First-principles data

* AlNNb2 [P63/mmc]: PBEsol+DMFT electronic heat capacity coefficient 2.928 mJ/(mol K²)
* AlPrPt [Pnma]: r²SCAN (remark: 4f levels left out) E_above_hull 0.0 meV/atom, total DOS at the Fermi energy 0.60 per eV per atom, γ_band 4.23 mJ/(mol K²), crystal density 9.44 g/cm3, formation energy with SOC -1.098 eV per atom
* Li2Ag2Au2InAl [P-4m2]: r²SCAN E_above_hull 3 meV/atom, cohesive energy 3.11 eV per atom, total DOS at the Fermi energy 0.26 per eV per atom, γ_band 4.88 mJ/(mol K²), crystal density 9.68 g/cm3, formation energy with SOC -0.398 eV per atom
* B2BaO6Pt [R-3]: r²SCAN molar heat capacity at constant volume at 50 K 30 J/(mol K), molar heat capacity at constant volume at 100 K 68 J/(mol K), molar heat capacity at constant volume at 200 K 123 J/(mol K), molar heat capacity at constant volume at 298 K 158 J/(mol K), molar heat capacity at constant volume at 600 K 212 J/(mol K), molar heat capacity at constant volume at 1000 K 233 J/(mol K)
* AuLa2Mg4Rh [Amm2]: r²SCAN E_above_hull 0.0 meV/atom, cohesive energy 3.47 eV per atom, total DOS at the Fermi energy 0.52 per eV per atom, γ_band 9.76 mJ/(mol K²), crystal density 5.84 g/cm3, formation energy with SOC -0.528 eV per atom
* BiCuO5Ru [C2/c]: r²SCAN E_above_hull 103 meV/atom, cohesive energy 4.32 eV per atom, total DOS at the Fermi energy 0.06 per eV per atom, γ_band 1.20 mJ/(mol K²), crystal density 7.20 g/cm3, formation energy with SOC -0.931 eV per atom
* Ba2RhPtGe [P4/nmm]: r²SCAN E_above_hull 30 meV/atom, cohesive energy 4.60 eV per atom, total DOS at the Fermi energy 0.36 per eV per atom, γ_band 4.20 mJ/(mol K²), crystal density 7.42 g/cm3, formation energy with SOC -0.754 eV per atom
* AsNiSe [P213]: r²SCAN molar heat capacity at constant volume at 50 K 15.9 J/(mol K), molar heat capacity at constant volume at 100 K 44.4 J/(mol K), molar heat capacity at constant volume at 200 K 64.8 J/(mol K), molar heat capacity at constant volume at 298 K 69.9 J/(mol K), molar heat capacity at constant volume at 600 K 73.5 J/(mol K), molar heat capacity at constant volume at 1000 K 74.4 J/(mol K)
* B6Ba6O18SrZr [R-3]: r²SCAN molar heat capacity at constant volume at 50 K 134 J/(mol K), molar heat capacity at constant volume at 100 K 298 J/(mol K), molar heat capacity at constant volume at 200 K 464 J/(mol K), molar heat capacity at constant volume at 298 K 557 J/(mol K), molar heat capacity at constant volume at 600 K 698 J/(mol K), molar heat capacity at constant volume at 1000 K 755 J/(mol K)
* NiAs-type titanium arsenide (TiAs): r²SCAN E_above_hull 7 meV/atom, cohesive energy 4.83 eV per atom, total DOS at the Fermi energy 0.80 per eV per atom, γ_band 3.76 mJ/(mol K²), crystal density 5.78 g/cm3
* CuF4Sr [I4/mcm]: r²SCAN molar heat capacity at constant volume at 50 K 29.4 J/(mol K), molar heat capacity at constant volume at 100 K 69.6 J/(mol K), molar heat capacity at constant volume at 200 K 113.4 J/(mol K), molar heat capacity at constant volume at 298 K 130.2 J/(mol K), molar heat capacity at constant volume at 600 K 144.0 J/(mol K), molar heat capacity at constant volume at 1000 K 147.6 J/(mol K)
* Al0.39Zr0.39Ga0.17Ti0.05O1.72 glass: r2SCAN+rVV10 (remark: a learned potential made the glass) phonon entropy at 300 K 2.01 k_B per atom, E_ZPE 77.3 meV/atom